Simulation summary

Calculations on Ca3Hf3WN8 (R-3m) with r²SCAN yield a magnitude of e²qQ/h at the Hf site of 881 MHz, a highest Hf NQR frequency of 179 MHz, a principal component of the electric field gradient at the tungsten site of 4.43 ×10²¹ V/m² and an asymmetry parameter η of the W EFG tensor of 0.00.

Calculations on WTi2O6 (C2) with PBEsol+SOC yield a largest single-site spin moment (m_max) of 0.475 μB and a magnitude of the largest atomic orbital magnetic moment of 0.048 μB.